Calculated properties

Q: What does DFT-PBE give for Li2 O3 Sn1 (space group C2/m)?
A: The net magnetic moment is 0.00 μB/atom.

Q: What does r2SCAN+rVV10 give for Bi1 Ti3 (space group P4/mmm)?
A: The formation energy is -0.16 eV/atom.

Q: What does the Bethe-Salpeter equation (on r2SCAN's bands) give for F2 O1 Sn2 (space group C2/m)?
A: The binding energy of the lowest singlet exciton by the Bethe-Salpeter equation is 0.352 eV, the height of the first bright exciton above the lowest singlet is 0.000 meV, the separation of the lowest singlet from the first that isn't dark is 0.000 meV, the total oscillator strength of the first bright exciton is 2.24 per nm³, the best-polarised oscillator strength of the first bright exciton is 6.7 per nm³ and the height of the lowest singlet exciton above the lowest triplet is 426.0 meV.

Task: estimate the DFT-r2SCAN result for Al3 Au3 Os2 (space group P4/mmm).
Answer: density 14.49 g/cm³, energy above competing phases -10 meV/atom, cohesive energy 5.04 eV/atom and states at Fermi level 0.36 per eV per atom

Q: What does HSE06@PBE give for In2AlGaS6 (space group P1)?
A: The calculated smallest direct gap is 2.533 eV.

Q: What does DFT-r2SCAN give for Co1 In5 Y1 (space group P4/mmm)?
A: The bulk modulus is 77 GPa.

Task: estimate the GW (G0W0@r2SCAN) result for C2 Ca1 N2 S2 (space group C2/m) (start: r²SCAN).
Answer: calculated band gap 5.32 eV

Task: estimate the DFT-r2SCAN result for TaRhAl2 (space group P4/mmm) (on the lattice of TaRhCo2).
Answer: calculated band gap 0.00 eV

Q: What does PET-OMAD-S+D3(BJ) (machine-learned potential) give for a sheet of CaHBr (space group P4/nmm) (3 layers)?
A: The cleavage energy is 0.53 J/m2.

Task: estimate the DFT-PBE result for KMo2F7 (space group P2/m).
Answer: formation energy -2.42 eV/atom

Q: What does DFT-r2SCAN give for BaMgZnSb2 (space group I-4m2)?
A: The volume is 29.2 Å³/atom.

Task: estimate the r2SCAN+rVV10 result for Cl2 Sn1 (space group P-3m1).
Answer: density 3.55 g/cm³ and cohesive energy 3.15 eV/atom
Experiment gives Cl2 Sn1 (Pnma) a density of 3.951 g/cm³ and a cohesive energy of 870.6 kJ/mol (enthalpy of atomisation at 298.15 K).